Computed values

According to r²SCAN+U, Li6Pu2O7 [P-1, #2] has a distance to the convex hull of 48 meV/atom and a ρ of 5.82 g/cm³.

At the r²SCAN+rVV10 level, Na5AgI6 [C2/m, #12] shows a distance to the convex hull of 13 meV/atom, a cohesion energy of 2.72 eV atom⁻¹, a ρ of 4.28 g/cm³ and a spin-orbit-corrected formation energy per atom of -1.244 eV atom⁻¹.

At the r²SCAN+U level, SrGdCrO4 [I4mm, #107] shows a distance to the convex hull of 15 meV/atom and a ρ of 6.75 g/cm³.

Experimentally, Y6ZnSi2S14 (hexagonal, P63) has a density of 3.902 g/cm³ (single crystal, calculated from X-ray cell). At the r²SCAN level, Y6ZnSi2S14 [P3, #143] shows a distance to the convex hull of 8 meV/atom, a cohesion energy of 5.19 eV atom⁻¹ and a ρ of 3.84 g/cm³.

At the r²SCAN+U level, CuNiCoO4 [Imma, #74] (remark: One compound that might be among its lowest competing phases, Cu5Co19O32 (structure by analogy, space group R3m, with 56 atoms in its primitive cell), went uncalculated, so the energy above the hull may be too low) shows a distance to the convex hull of 14 meV/atom.

According to r²SCAN+rVV10, C10H8I2N2Zn [C2/c, #15] has a distance to the convex hull of 187 meV/atom, a cohesion energy of 4.88 eV atom⁻¹, a ρ of 2.49 g/cm³ and a spin-orbit-corrected formation energy per atom of -0.101 eV atom⁻¹.

According to r²SCAN, SrCuZnF6 [C2] has a distance to the convex hull of 33 meV/atom, a cohesion energy of 4.25 eV atom⁻¹ and a ρ of 4.46 g/cm³.

At the r²SCAN+rVV10 level, Bi2AsS2 [C2/m, #12] shows a distance to the convex hull of 15 meV/atom, a cohesion energy of 3.16 eV atom⁻¹, a ρ of 7.19 g/cm³ and a spin-orbit-corrected formation energy per atom of -0.213 eV atom⁻¹.

According to r²SCAN+rVV10, KSb2Cl7 [P-1, #2] has a distance to the convex hull of 2 meV/atom, a cohesion energy of 2.92 eV atom⁻¹, a ρ of 3.06 g/cm³ and a spin-orbit-corrected formation energy per atom of -1.345 eV atom⁻¹.

According to r²SCAN+rVV10, InCmCl6 [C2, #5] has a distance to the convex hull of 68 meV/atom, a cohesion energy of 3.81 eV atom⁻¹, a ρ of 4.14 g/cm³, a total magnetic moment of 7 μB per formula unit and a spin-orbit-corrected formation energy per atom of -1.967 eV atom⁻¹.

According to r²SCAN+U, Co3NbO8 [P1, #1] has a distance to the convex hull of 164 meV/atom and a ρ of 5.29 g/cm³.

At the r²SCAN+U level, Mg14NiAlO16 [Pmmm, #47] shows a distance to the convex hull of 69 meV/atom and a ρ of 3.82 g/cm³.

According to r²SCAN, Cs2PbZr3O8 [R3m, #160] has a distance to the convex hull of 50 meV/atom, a cohesion energy of 6.02 eV atom⁻¹, a ρ of 5.45 g/cm³ and a spin-orbit-corrected formation energy per atom of -2.860 eV atom⁻¹.

According to r²SCAN+rVV10, Rb4SnGeTe6 [P1, #1] has a distance to the convex hull of 21 meV/atom, a cohesion energy of 2.94 eV atom⁻¹, a ρ of 4.32 g/cm³ and a spin-orbit-corrected formation energy per atom of -0.787 eV atom⁻¹.

Experimentally, Sr2Nb2O7 (Cmc21) has a density of 5.1 g/cm³ (X-ray density). At the r²SCAN level, Sr2Nb2O7 [C2/m, #12] shows a distance to the convex hull of 75 meV/atom, a cohesion energy of 6.43 eV atom⁻¹ and a ρ of 4.00 g/cm³.

As measured, SbSeI (Pnma) has a density of 5.88 g/cm³ (298 K, X-ray) and a formation enthalpy of -22.3 kcal/mol (vapour pressure measurement). According to r²SCAN+rVV10, SbSeI [Pnma] has a distance to the convex hull of 0.0 meV/atom, a cohesion energy of 2.68 eV atom⁻¹, a ρ of 5.66 g/cm³ and a spin-orbit-corrected formation energy per atom of -0.353 eV atom⁻¹.

At the r²SCAN+rVV10 level, Na2ScCl5 [Cmcm] shows a distance to the convex hull of 59 meV/atom, a cohesion energy of 3.90 eV atom⁻¹ and a ρ of 2.04 g/cm³.

According to r²SCAN+rVV10, Ba8Sb5Cl [I-4] has a distance to the convex hull of 17 meV/atom, a cohesion energy of 3.88 eV atom⁻¹, a ρ of 5.16 g/cm³ and a spin-orbit-corrected formation energy per atom of -1.517 eV atom⁻¹.

According to r²SCAN+U, FeV3(PO4)6 [R3, #146] has a distance to the convex hull of 38 meV/atom and a ρ of 3.01 g/cm³.

According to r²SCAN+rVV10, C7H4AgNO2S2 [P21/c, #14] has a distance to the convex hull of 299 meV/atom, a cohesion energy of 5.01 eV atom⁻¹ and a ρ of 2.53 g/cm³.

At the r²SCAN+rVV10 level, KUI6 [C2/m, #12] shows a distance to the convex hull of 20 meV/atom, a cohesion energy of 3.05 eV atom⁻¹, a ρ of 4.69 g/cm³ and a spin-orbit-corrected formation energy per atom of -1.108 eV atom⁻¹.

At the r²SCAN level, K3RuCl2F6 [P-3m1, #164] shows a distance to the convex hull of 33 meV/atom, a cohesion energy of 3.69 eV atom⁻¹ and a ρ of 2.83 g/cm³.

According to r²SCAN, Cs4CaU3O12 [Im-3m, #229] has a distance to the convex hull of 37 meV/atom, a cohesion energy of 5.76 eV atom⁻¹, a ρ of 7.15 g/cm³ and a spin-orbit-corrected formation energy per atom of -3.025 eV atom⁻¹.

At the r²SCAN level, K2LiGaF6 [Fm-3m, #225] shows a distance to the convex hull of 0.0 meV/atom, a cohesion energy of 4.26 eV atom⁻¹ and a ρ of 3.59 g/cm³.

According to r²SCAN+rVV10, C30H16Cl2CuN4O4 [P-1] has a distance to the convex hull of 259 meV/atom, a cohesion energy of 5.50 eV atom⁻¹ and a ρ of 1.77 g/cm³.

At the r²SCAN level, BaTi4(PO4)6 [R-3, #148] shows a distance to the convex hull of 0.0 meV/atom, a cohesion energy of 5.98 eV atom⁻¹ and a ρ of 3.23 g/cm³.

At the r²SCAN+rVV10 level, C12H16BrFN2Pd [P-1, #2] shows a distance to the convex hull of 213 meV/atom, a cohesion energy of 4.58 eV atom⁻¹ and a ρ of 1.96 g/cm³.

According to r²SCAN+U, Rb2PuBr2Cl4 [C2/m] has a distance to the convex hull of 4 meV/atom and a ρ of 3.90 g/cm³.

According to r²SCAN+U, Co2V2O5(SeO3)2 [P21/m, #11] has a distance to the convex hull of 0.0 meV/atom and a ρ of 4.14 g/cm³.

At the r²SCAN+rVV10 level, La7OsBr12 [R-3, #148] shows a distance to the convex hull of 25 meV/atom, a cohesion energy of 4.70 eV atom⁻¹, a ρ of 4.99 g/cm³ and a spin-orbit-corrected formation energy per atom of -1.898 eV atom⁻¹.

At the r²SCAN+U+rVV10 level, RbCu2HgCl6 [P-1] shows a distance to the convex hull of 47 meV/atom, a ρ of 4.23 g/cm³ and a spin-orbit-corrected formation energy per atom of -1.023 eV atom⁻¹.

At the r²SCAN+rVV10 level, Rb2NaRhCl6 [P-3m1, #164] shows a distance to the convex hull of 5 meV/atom, a cohesion energy of 3.41 eV atom⁻¹ and a ρ of 3.16 g/cm³.